Simulation summary

BiNbBr₈ (bismuth niobium bromide) [C2/m] | PET-OMat-S+D3(BJ) (machine-learned potential) | unit-cell volume 650.2 Å³ | number of formula units Z 2 | volume per atom 32.51 Å³
Al2 As1 Sb1 [P-4m2] | PET-OMat-S (machine-learned potential) | unit cell volume 107.1 Å³ | number of atoms in the cell 4
TlCuS (thallium copper sulfide) [Pnma] | r2SCAN+rVV10 | volume of the conventional unit cell (Z = 4) 270.7 Å³
HfZrN₂ (hafnium zirconium nitride) [P3m1] | PBE | volume of the unit cell 190.5 Å³ | number of formula units Z 4